Simulation summary

| Compound | Space group | System | Theory | Remark | Result |
|---|---|---|---|---|---|
| In4 Mg5 Pd1 | P4/mmm | - | r²SCAN | - | mean Bader charge (Mg) 1.47 e; mean Bader charge (Pd) -2.04 e; mean Bader charge (In) -1.33 e |
| ordered BeSe₀.₅S₀.₅ | P4̄2c | - | Boltzmann equation in r2SCAN | - | ratio of the best direction's lattice thermal conductivity to the worst's at 300 K by the Boltzmann equation in r2SCAN 1.04; lattice thermal conductivity in its worst direction at 300 K by the Boltzmann equation in r2SCAN 51.44 W/(m K); mean width of the phonons, as a share of their frequency, at 300 K by the Boltzmann equation in r2SCAN 0.30 %; mean lattice thermal conductivity in r2SCAN at 300 K 52.7 W/(m K) |
| Co1 Ga2 Ni1 Rh4 | P4/mmm | - | r2SCAN+SOC | - | magnetic anisotropy constant 0.17 MJ/m³; magnetic anisotropy energy 0.054 meV per magnetic atom; magnetic anisotropy field 0.74 T; magnetic hardness parameter 0.81; bound on the energy product 63 kJ/m³; spin magnetisation 0.56 T |
| C₁₂H₁₁NO₇ | P1̄ | - | r2SCAN+rVV10 | - | mean Bader basin volume (C) 8.9 Å³; mean Bader basin volume (H) 6.0 Å³; mean Bader basin volume (O) 15.8 Å³; mean Bader basin volume (N) 7.2 Å³ |
| InₓGa₁₋ₓAs (x = 0.6875)–InAs₁₋ₓPₓ (x = 0.8125) heterointerface on InP(001) | - | - | HSE06+SOC | - | electron barrier from the first layer into the second 0.322 eV; hole barrier from the first layer into the second 0.367 eV; calculated first layer's gap 0.477 eV; calculated second layer's gap 1.166 eV |
| Tb₂O₃ on a 1L-WS₂ substrate | - | - | r2SCAN with hybrid band edges | a learned potential made the glass; this method failed its lab check; 4f levels left out | electron barrier 2.764 eV; hole barrier 0.304 eV |
| antifluorite Na2Se | Fm-3m | As on Se's site, in the growth that favours it most | r2SCAN+rVV10 with HSE06 band edges | - | formation energy with Fermi level at valence band top (charge +2) 0.38 eV; formation energy with Fermi level at valence band top (charge +1) 0.21 eV; formation energy with Fermi level at valence band top (charge 0) 0.87 eV; formation energy with Fermi level at valence band top (charge -1) 2.75 eV |
| Ir2 Pd1 Y3 | Cmmm | - | r²SCAN | - | width of hyperbolic range 0.00 eV; mean interband ε2 from 800 to 2500 nm 37 |
| Ba2 O8 Zr3 | C2/m | conduction electrons | HSE06+SOC | - | Seebeck coefficient at 600 K (doping 1e+18 per cm³) -674 μV/K; Seebeck coefficient at 600 K (doping 1e+19 per cm³) -476 μV/K; Seebeck coefficient at 600 K (doping 1e+20 per cm³) -283 μV/K; Seebeck coefficient at 600 K (doping 1e+21 per cm³) -129 μV/K |
| Cu1 Ge1 Pd6 Sr2 | C2/m | - | r²SCAN | - | mean Bader basin volume (Sr) 19.0 Å³; mean Bader basin volume (Pd) 22.1 Å³; mean Bader basin volume (Cu) 15.9 Å³; mean Bader basin volume (Ge) 16.4 Å³ |
| La3CuAl2O9 | P-3m1 | - | r²SCAN | - | distance to the next valence band of its spin 0.17 eV |
| Sc2InAlN4 | Pm | - | HSE | - | median energy of the optical transitions 7.181 eV |
| In1 Sb4 Te7 | P3̄m1 | - | r2SCAN+rVV10 | - | calculated band gap with spin-orbit coupling 0.00 eV |
| antimonic oxide | Pbam | - | r²SCAN | - | mean electron mass 0.17 electron masses |
| ilmenite-type zinc tin trioxide | - | substitutional Ce impurity at the Zn site, under the most favorable growth conditions for the defect | r2SCAN with HSE06 band edges | further charges may be stable | formation energy with Fermi level in mid gap -1.34 eV |
| Co2 Fe1 O6 Sn1 | R3 | - | r2SCAN+U | - | mean phonon frequency (Co) 271 cm-1; mean phonon frequency (Fe) 248 cm-1; mean phonon frequency (Sn) 205 cm-1; mean phonon frequency (O) 464 cm-1 |